Task: estimate the DFT-HSE06 result for Na2H2F3(HF2) (Amm2).
Answer: decomposition energy ΔEd (compound minus competing phases) 17 meV atom⁻¹

Q: What does DFT-r2SCAN give for Sc3BC (No. 166)?
A: The decomposition energy ΔEd (compound minus competing phases) is 30 meV atom⁻¹.

Task: estimate the DFT-r2SCAN result for Mg4CdTe5 (No. 160).
Answer: decomposition energy ΔEd (compound minus competing phases) 0 meV atom⁻¹

Q: What does r2SCAN+U give for BaSrNiPoO6 (No. 82)?
A: The decomposition energy ΔEd (compound minus competing phases) is 14 meV atom⁻¹.

Task: estimate the rev-vdW-DF2 result for Pb7BeI16 (No. 8).
Answer: decomposition energy ΔEd (compound minus competing phases) 34 meV atom⁻¹

Task: estimate the r2SCAN+rVV10 result for Y2Se2S (Cmcm).
Answer: decomposition energy ΔEd (compound minus competing phases) -5 meV atom⁻¹

Task: estimate the r2SCAN+rVV10 result for Sr2Cr(BO3)2 (No. 12).
Answer: decomposition energy ΔEd (compound minus competing phases) 49 meV atom⁻¹

Q: What does r2SCAN+rVV10 give for Pd3C2O2 (No. 162)?
A: The decomposition energy ΔEd (compound minus competing phases) is 241 meV atom⁻¹ and the density of states at the Fermi level is 0.23 per eV per atom.

Q: What does r2SCAN+rVV10 give for LiCa2P (No. 194)?
A: The decomposition energy ΔEd (compound minus competing phases) is 90 meV atom⁻¹ and the density of states at the Fermi level is 0.10 per eV per atom.

Task: estimate the DFT-r2SCAN result for lithium pertechnetate (LiTcO4) (No. 227).
Answer: decomposition energy ΔEd (compound minus competing phases) 51 meV atom⁻¹

Task: estimate the r2SCAN+rVV10 result for Cs3Sc2Br9 (No. 164).
Answer: decomposition energy ΔEd (compound minus competing phases) 19 meV atom⁻¹

Q: What does r2SCAN+U give for SrAcMnFeO6 (No. 216)?
A: The decomposition energy ΔEd (compound minus competing phases) is -26 meV atom⁻¹.